Computed values

DFT (PBEsol) predicts that monoclinic Ba<sub>2</sub>HgO<sub>2</sub>Br<sub>2</sub> (space group C2/m) (+2.4% uniaxial strain parallel to [001]) has a total energy per atom referenced to zero strain of 1.847 meV/atom and a σ (uniaxial, tension positive) of 0.957 GPa.

DFT (PBEsol) predicts that tetragonal AuGaTe<sub>2</sub> (space group I-42d) (+2.4% uniaxial strain parallel to [110]) has a total energy per atom referenced to zero strain of 3.046 meV/atom and a σ (uniaxial, tension positive) of 1.373 GPa.

r²SCAN+D4 gives orthorhombic CdHg<sub>3</sub>STe<sub>3</sub> (space group Amm2) (-0.8% biaxial strain parallel to (001)) a total energy per atom referenced to zero strain of 0.474 meV/atom and an average in-plane stress (σ<sub>xx</sub> + σ<sub>yy</sub>)/2 (tensile > 0) of -0.301 GPa.

DFT (PBEsol) gives tetragonal GaAlN<sub>2</sub> (space group I-42d) (-2.25% biaxial strain parallel to (001)) a total energy per atom referenced to zero strain of 10.14 meV/atom and an average in-plane stress (σ<sub>xx</sub> + σ<sub>yy</sub>)/2 (tensile > 0) of -6.523 GPa.

SG4 gives monoclinic In<sub>4</sub>BAs<sub>3</sub>Sb<sub>2</sub> (space group Cm) (+2% biaxial strain parallel to (001)) a total energy per atom referenced to zero strain of 6.146 meV/atom and an average in-plane stress (σ<sub>xx</sub> + σ<sub>yy</sub>)/2 (tensile > 0) of 1.831 GPa.

MACE-MPA-0 (machine-learned potential) gives rhombohedral Mg<sub>3</sub>IrO<sub>6</sub> (space group R-3) (-1% biaxial strain parallel to (0001)) a total energy per atom referenced to zero strain of 1.399 meV/atom and an average in-plane stress (σ<sub>xx</sub> + σ<sub>yy</sub>)/2 (tensile > 0) of -2.009 GPa.

r2SCAN meta-GGA predicts that tetragonal Ba<sub>2</sub>Pt<sub>4</sub>GeSb<sub>3</sub> (space group P-4m2) (+2.4% biaxial strain parallel to (110)) has a total energy per atom referenced to zero strain of 9.273 meV/atom and an average in-plane stress (σ<sub>xx</sub> + σ<sub>yy</sub>)/2 (tensile > 0) of 2.533 GPa.

r2SCAN meta-GGA predicts that orthorhombic GeS<sub>2</sub> (space group Fdd2) (applied [001]–[010] shear of +4.5%) has a total energy per atom referenced to zero strain of 1.139 meV/atom and a shear component of the stress tensor of 0.274 GPa.

PET-OMat-S (machine-learned potential) gives corundum-type V<sub>2</sub>O<sub>3</sub> (-1.2% biaxial strain parallel to (10-10)) a total energy per atom referenced to zero strain of 2.637 meV/atom and an average in-plane stress (σ<sub>xx</sub> + σ<sub>yy</sub>)/2 (tensile > 0) of -3.284 GPa.

MACE-MPA-0 (machine-learned potential) predicts that monoclinic Fe<sub>2</sub>P<sub>2</sub>O<sub>7</sub> (space group C2/m) (-0.5% uniaxial strain parallel to [010]) (remark: doubtful: it relaxed to a cell whose proportions differ from the given one's by over 8%) has a total energy per atom referenced to zero strain of 0.096 meV/atom and a σ (uniaxial, tension positive) of -0.509 GPa.

vdW-DF-C09 gives tetragonal Li<sub>2</sub>O (space group P4<sub>2</sub>/mnm) (+1.5% [100] uniaxial strain, lateral dimensions fixed) a total energy per atom referenced to zero strain of 0.548 meV/atom and a σ (uniaxial, tension positive) of 1.140 GPa.

r2SCAN meta-GGA gives tetragonal LiO (space group P4<sub>2</sub>/mnm) (-1.6% uniaxial strain parallel to [100]) a total energy per atom referenced to zero strain of -0.049 meV/atom and a σ (uniaxial, tension positive) of 0.093 GPa.

SevenNet-0 (machine-learned potential) predicts that tetragonal MgSc<sub>2</sub>Fe (space group P4/mmm) (+2% biaxial strain parallel to (001)) has a total energy per atom referenced to zero strain of 4.688 meV/atom and an average in-plane stress (σ<sub>xx</sub> + σ<sub>yy</sub>)/2 (tensile > 0) of 1.811 GPa.

DFT (PBEsol) predicts that tetragonal Ba<sub>3</sub>CaSe<sub>4</sub> (space group P4/mmm) (-1.5% uniaxial strain parallel to [110]) has a total energy per atom referenced to zero strain of 2.297 meV/atom and a σ (uniaxial, tension positive) of -1.533 GPa.

rev-vdW-DF2 gives trigonal SrGaSiH (space group P3m1) (+2.4% biaxial strain parallel to (10-10)) a total energy per atom referenced to zero strain of 6.882 meV/atom and an average in-plane stress (σ<sub>xx</sub> + σ<sub>yy</sub>)/2 (tensile > 0) of 2.426 GPa.

r2SCAN meta-GGA predicts that CdZrN2 (space group I41/amd) (+1.5% uniaxial strain along [001]) has a total energy per atom referenced to zero strain of 0.952 meV/atom and a σ (uniaxial, tension positive) of 1.694 GPa.

PET-MAD-S 1.6 (machine-learned potential) gives Ga5AlN3As3 (space group P3m1) (-1.2% biaxial strain in the (0001) plane) a total energy per atom referenced to zero strain of 2.935 meV/atom and an average in-plane stress (σ<sub>xx</sub> + σ<sub>yy</sub>)/2 (tensile > 0) of -2.421 GPa.

PET-MAD-S 1.6 (machine-learned potential) gives tetragonal SnGe<sub>3</sub> (space group P-4m2) (applied [110]–[001] shear of +2.25%) a total energy per atom referenced to zero strain of 1.477 meV/atom and a shear component of the stress tensor of 0.806 GPa.

PET-OMAD-S (machine-learned potential) predicts that rock-salt PbSe (space group Fm-3m) (+1.2% biaxial strain parallel to (110)) has a total energy per atom referenced to zero strain of 2.005 meV/atom and an average in-plane stress (σ<sub>xx</sub> + σ<sub>yy</sub>)/2 (tensile > 0) of 0.925 GPa.

r2SCAN meta-GGA predicts that α-PbO2-type GeO2 (space group Pbcn) (+1.8% shear strain between [001] and [010]) has a total energy per atom referenced to zero strain of 1.287 meV/atom and a shear component of the stress tensor of 2.510 GPa.

DFT (PBEsol) predicts that SnSi3 (space group Pmmn) (-4.5% uniaxial strain along [010], other dimensions held) has a total energy per atom referenced to zero strain of 23.14 meV/atom and a σ (uniaxial, tension positive) of -7.143 GPa.

DFT (PBEsol) gives half-Heusler TiPtGe (space group F-43m) (+1.6% biaxial strain parallel to (001)) a total energy per atom referenced to zero strain of 4.873 meV/atom and an average in-plane stress (σ<sub>xx</sub> + σ<sub>yy</sub>)/2 (tensile > 0) of 3.016 GPa.

SevenNet-0+D3(BJ) (machine-learned potential) predicts that LuSc3S4F4 (space group I4mm) (+2.25% biaxial strain in the (110) plane, other dimensions held) has a total energy per atom referenced to zero strain of 11.18 meV/atom and an average in-plane stress (σ<sub>xx</sub> + σ<sub>yy</sub>)/2 (tensile > 0) of 5.243 GPa.

r2SCAN meta-GGA gives hexagonal FePdS<sub>2</sub> (space group P-6m2) (-3% [0001] uniaxial strain, lateral dimensions fixed) (remark: doubtful) a total energy per atom referenced to zero strain of 19.16 meV/atom and a σ (uniaxial, tension positive) of -13.45 GPa.

MACE-MPA-0 (machine-learned potential) gives Ag2AlBS4 (space group I-4) (+0.75% biaxial strain in the (001) plane) a total energy per atom referenced to zero strain of 0.535 meV/atom and an average in-plane stress (σ<sub>xx</sub> + σ<sub>yy</sub>)/2 (tensile > 0) of 0.595 GPa.

r2SCAN meta-GGA predicts that rhombohedral CsAcSeTe (space group R3m) (-2.4% [0001] uniaxial strain, lateral dimensions fixed) has a total energy per atom referenced to zero strain of 3.435 meV/atom and a σ (uniaxial, tension positive) of -1.095 GPa.

PET-OMat-S (machine-learned potential) gives tetragonal Zr<sub>2</sub>Ir (space group I4/mcm) (applied [100]–[001] shear of +4.5%) a total energy per atom referenced to zero strain of 5.320 meV/atom and a shear component of the stress tensor of 1.909 GPa.

GFN1-xTB (tight binding) gives trigonal GeBi<sub>4</sub>Te<sub>7</sub> (space group P-3m1) (-0.8% uniaxial strain parallel to [11-20]) a total energy per atom referenced to zero strain of 0.208 meV/atom and a σ (uniaxial, tension positive) of -0.321 GPa.

WC gives C40 CrSi<sub>2</sub> (space group P6<sub>2</sub>22) (-1.5% biaxial strain parallel to (0001)) a total energy per atom referenced to zero strain of 7.781 meV/atom and an average in-plane stress (σ<sub>xx</sub> + σ<sub>yy</sub>)/2 (tensile > 0) of -7.131 GPa.

MACE-MPA-0+D3(BJ) (machine-learned potential) predicts that monoclinic PNO<sub>2</sub>F<sub>6</sub> (space group C2/m) (-1% biaxial strain parallel to (001)) has a total energy per atom referenced to zero strain of 0.131 meV/atom and an average in-plane stress (σ<sub>xx</sub> + σ<sub>yy</sub>)/2 (tensile > 0) of -0.151 GPa.

r2SCAN meta-GGA predicts that rhombohedral IrO<sub>3</sub> (space group R-3c) (+2% biaxial strain parallel to (11-20)) (remark: doubtful) has a total energy per atom referenced to zero strain of 7.696 meV/atom.

PET-OMat-S (machine-learned potential) predicts that tetragonal SrLa<sub>2</sub>Te<sub>2</sub>F<sub>4</sub> (space group I4/mmm) (+1% uniaxial strain parallel to [001]) has a total energy per atom referenced to zero strain of 0.494 meV/atom and a σ (uniaxial, tension positive) of 0.744 GPa.